Simulation summary

ZnNiAuHf (F-43m) by PBEsol -> volume of the conventional unit cell (Z = 4) 246.5 Å³
TaTiSi2As2 (P4mm) by HISS -> volume of the conventional unit cell 92.87 Å³, number of atoms in the cell 6
FeSi-type cobalt monosilicide by LDA -> volume of the conventional unit cell 83.00 Å³, number of atoms in the cell 8
RhNi2Cu2Al5 (P4mm) by r2SCAN -> volume of the conventional unit cell 125.1 Å³, number of atoms in the cell 10, volume per atom 12.51 Å³
HfO2 (hafnia) (I4/m) by PET-OMat-S (machine-learned potential) -> volume of the conventional unit cell 350.1 Å³, number of formula units Z 8
Al3CuRu (I4mm) by PBEsol -> volume of the conventional unit cell 135.1 Å³, number of formula units Z 2
high quartz (silicon dioxide) by PET-OMat-S (machine-learned potential) -> volume of the conventional unit cell (9 atoms) 126.2 Å³, volume per atom 14.02 Å³
Na3Ga(PO4)2 (P-1) by r2SCAN -> volume of the conventional unit cell (56 atoms) 678.7 Å³